Calculated properties

Compound & Symmetry & Theory & Result \\
\hline
GdFeO3-type BaZrS3 & - & PET-OMat-S (machine-learned potential) & unit cell volume 508.1 Å³; number of formula units Z 4; volume per atom 25.41 Å³ \\
hexagonal Lu-Mg-In compound LuMgIn & P-62m, #189 & DFT (r2SCAN) & conventional cell volume 217.3 Å³; number of formula units Z 3; volume per atom 24.14 Å³ \\
trigonal HgPbSb2Te5 & P3m1, #156 & DFT-LDA & unit-cell volume (9 atoms) 273.1 Å³ \\
monoclinic Sr-Cu-Ga compound SrCu2Ga & C2/m, #12 & mBEEF & cell volume V (8 atoms) 168.1 Å³ \\
cubic Mg-Ga-Pd compound MgGaPd2 & Fm-3m, #225 & hybrid DFT (HSE06) & unit cell volume 240.2 Å³; number of formula units Z 4; volume per atom 15.02 Å³ \\
ScIn4N5 & I-4m2 & DFT (r2SCAN) & cell volume V (20 atoms) 307.2 Å³ \\
Zn2GaTe2SeI & Cm & DFT (r2SCAN) & cell volume V (Z = 2) 420.3 Å³ \\
rhombohedral Mg3HgTeSe3 & R3m, #160 & DFT (PBEsol) & unit-cell volume (hexagonal axes) 681.8 Å³; number of formula units Z 3; volume per atom 28.41 Å³ \\
orthorhombic Zr-Rh-Pd-Pt compound ZrRhPdPt & Pmmm, #47 & DFT (r2SCAN) & conventional cell volume (Z = 1) 63.08 Å³; volume per atom 15.77 Å³ \\
cubic LiMg26Se26I & F-43m, #216 & HSEsol & conventional cell volume (216 atoms) 5629 Å³ \\
hexagonal indium gallium oxide (InGaO2) & P63/mmc, #194 & MACE-MPA-0 (machine-learned potential) & unit-cell volume 107.2 Å³; number of atoms in the cell 8 \\
tetragonal barium tungsten selenide (BaWSe4) & I41/amd, #141 & hybrid DFT (HSE06) & volume of the unit cell 886.6 Å³; number of formula units Z 4 \\
tetragonal AgGa3As2Te2 & P-4m2, #115 & BLYP & cell volume V 235.6 Å³; number of atoms in the cell 8 \\
rhombohedral Ni-Ag-In compound Ni2AgIn4 & R-3m, #166 & hybrid DFT (HSE06) & unit cell volume (hexagonal axes) 421.0 Å³; number of formula units Z 3; volume per atom 20.05 Å³ \\
tetragonal Zn-Al compound ZnAl & P4/mmm, #123 & DFT (r2SCAN) & cell volume V (2 atoms) 30.64 Å³; volume per atom 15.32 Å³ \\
tetragonal Y2Fe2O5F2 & I41/amd, #141 & DFT (r2SCAN) & volume of the conventional unit cell (44 atoms) 523.6 Å³; volume per atom 11.90 Å³ \\
orthorhombic Au-Al compound AuAl & Pnma, #62 & PET-OMat-S (machine-learned potential) & conventional cell volume (8 atoms) 140.3 Å³; volume per atom 17.53 Å³ \\
monoclinic lead zirconium titanium oxide (Pb3ZrTi2O9) & Pm, #6 & DFT (r2SCAN) & conventional cell volume 201.7 Å³; number of formula units Z 1 \\
cubic Pr3SbSe3 & I4132, #214 & r²SCAN+rVV10 & unit cell volume (Z = 8) 1873 Å³; volume per atom 33.44 Å³ \\
monoclinic tantalum niobium carbide (TaNbC2) & C2/m, #12 & MACE-MPA-0 (machine-learned potential) & conventional cell volume 181.1 Å³; number of formula units Z 4 \\
cubic yttrium iron oxide (Y3Fe5O12) & Ia-3d, #230 & DFT (r2SCAN) & conventional cell volume 1912 Å³; number of formula units Z 8 \\
rhombohedral Zn4SSe2Te & R3m, #160 & DFT (PBEsol) & unit cell volume (hexagonal axes, 24 atoms) 549.0 Å³ \\
3R graphite (C) & - & GFN1-xTB (tight binding) & conventional cell volume (hexagonal axes, 6 atoms) 51.26 Å³; volume per atom 8.543 Å³ \\
In2Cd3SnO8 & Cm & DFT-LDA & conventional cell volume 391.1 Å³; number of formula units Z 2 \\